Computed values

- RhSn (space group P213): PBEsol+DMFT γ$_{el}$ 1.378 mJ/(mol K²)
- tetragonal CrPt$_5$ (space group P4/mmm): PBEsol+DMFT γ$_{el}$ 25.698 mJ/(mol K²)